| compound | symmetry | case | method | remark | result |
|---|---|---|---|---|---|
| CsCl-type TlLi | - | wavelength: 532, thickness: 10 | r²SCAN, for the best-conducting or the mean polarisation | - | energy of the lowest plasmon for the best-conducting or the mean polarisation 10.34 eV |
| tetragonal Bi₂LiNa₅ | P4/mmm, #123 | - | r²SCAN+rVV10 | - | density 4.28 g/cm³; cohesive energy 2.01 eV/atom |
| rhombohedral Be₄CdS₃Se₂ | R3m, #160 | - | r²SCAN | - | static permittivity 8 |
| zinc-doped GaAs with a dopant concentration of 10^17.4 cm⁻³, annealed at 400 °C after growth at 600 °C, an anion share of 0.38 and a hydrogen partial pressure of 10^−1 bar | - | - | VASP (PBEsol with hybrid band edges) | an upper limit | log10 of the compensating charge per cm³ 12 |
| hexagonal Pd₅Sr | P6/mmm, #191 | - | GGA-PBE | - | density of states within about 0.2 eV of the Fermi level 0.971 states/eV per atom |
| orthorhombic SnCa₂S₄ | Pnma, #62 | - | r²SCAN+rVV10 with independent particles and HSE06's gap, where absorption reaches 1 per μm | - | photon energy at which absorption reaches 1 per μm 3.44 eV |
| orthorhombic B₃PAsSb | Imm2, #44 | - | GGA-PBEsol | without LO-TO splitting | top optical phonon 722 cm-1 |
| orthorhombic PtHfSi₂ | Pmc2₁, #26 | - | GGA-PBE | - | density of states within about 0.2 eV of the Fermi level 0.490 states/eV per atom |
| pyrochlore lanthanum cerate | - | - | HSE06 | - | theoretical least direct gap 4.01 eV |
| tetragonal Be₂Pd₅Y | I4/mmm, #139 | - | r²SCAN | - | resistivity at 300 K of a square wire 8 nm wide in r2SCAN 29.1 μΩ cm |
| trigonal WTaC | P3m1, #156 | - | PET-MAD-S 1.6 (machine-learned potential) | - | lowest optical phonon at the zone centre (negative if imaginary) 104.2 cm⁻¹ |
| tetragonal ZnAgCsTe₂ | I4̄m2, #119 | - | r²SCAN+rVV10 | - | energy of formation -0.7 eV/atom |
| LiPtIn2 | Fm-3m | - | LDA | - | volume 17 Å³/atom |
| monoclinic Mg₂BaSbAs | C2/m, #12 | - | GGA-PBEsol | - | transverse speed of sound in a polycrystal 2.602 km/s; elastic Debye temperature 279.2 K; hole mass (harmonic mean over directions) 0.247 m_e |
| rhombohedral LuTlS₂ | R3m, #160 | - | r²SCAN+rVV10 | - | energy of formation -1.7 eV/atom |
| tetragonal Zn₃Pd | I4/mmm, #139 | - | r²SCAN | - | density 9.05 g/cm³; energy above competing phases -11 meV/atom; cohesive energy 2.51 eV/atom; states at Fermi level 0.20 per eV per atom |